Simulation summary

compound & symmetry & case & functional & theoretical VBM–CBM gap [eV] & measured \\
\hline
Nb2AlC MAX phase & P63/mmc & -4.5% biaxial strain in the (10-10) plane & PBE & 0.00 & unstrained Nb2AlC (MAX phase, P63/mmc): band gap = 0 eV (a metal, no gap) \\
MgCN2 & R-3m & - & HSE06 & 5.08 & - \\
spinel SnGe2N4 & - & - & r2SCAN & 1.95 & - \\
matlockite-type CaHBr & - & - & G0W0 with spin-orbit coupling & 6.58 & - \\
CsInPo2 & I4/mcm, #140 & - & HSE06 & 1.47 & - \\
MgZnBe2Se4 & Pm & - & r²SCANh & 3.63 & - \\
cubic antiperovskite Ca3AsN & - & - & HSE06 & 1.49 & - \\
Li3AlH6 & R-3 & - & HSE06 & 4.71 & - \\